Simulation summary

Ga2BaSe4 in #97; r²SCAN+rVV10; nearest neighbours (Ga–Se) 2.42 Å; nearest neighbours (Ba–Se) 3.37 Å
CuCo2As2O8 in #2; r²SCAN+U; nearest neighbours (As–O) 1.67 Å; nearest neighbours (Cu–O) 1.90 Å; nearest neighbours (Co–O) 2.00 Å
AuSbAs2 in #160; r²SCAN; nearest neighbours (Au–As) 2.71 Å; nearest neighbours (As–As) 2.74 Å; nearest neighbours (Au–Sb) 2.82 Å
La5Cu2 in C2/c; r²SCAN; nearest neighbours (La–Cu) 2.93 Å